crystal	symmetry	system	theory	result
Cs2HgSn3S8	P2_12_12_1, No. 19	-	optB86b-vdW	formation energy -0.66 eV per atom
AgSO4·H2O	P-1, No. 2	-	DFT-r2SCAN	largest spin moment within a sphere 0.50 μB
Pt2Al3	P-3m1	-	PBEsol with spin–orbit coupling	electron phonon coupling lambda 0.17; three lowest branches share of lambda 27 %; superconducting temperature 0.00 K; superconducting temperature anisotropic 0.00 K; Sommerfeld coefficient with phonon enhancement 2.5 mJ/(K² mol of formula units); states of both spins at Fermi level 0.18 per eV per atom
In6Sb3Te2Se	C2/m	-	GAM	density of states within about 0.4 eV of the Fermi level 0.468 states/eV per atom
C11H12O4	P-1, No. 2	-	DFT-HSE06	calculated least direct gap 4.30 eV; calculated band gap with spin-orbit coupling 4.24 eV
Na2Au2UTe4	C2/m, No. 12	-	r²SCAN+rVV10	hole mass (along b) 0.21 m_e; hole mass (at 10° from [10−1]) 5.7 m_e; hole mass (at 27° from [101]) 13 m_e
MgRu2P2	I4/mmm, No. 139	Ru-99 Mossbauer data	DFT-r2SCAN	isomer shift against Ru metal (Ru) -0.42 mm/s; quadrupole coupling (Ru) -0.01 mm/s; field gradient Vzz (Ru) -0.089 ×10²¹ V/m²; field gradient's asymmetry (Ru) 0.00
Rb3Tl2PaSe6	C2/m, No. 12	-	r²SCAN+rVV10	states at the Fermi level 0.26 per eV per atom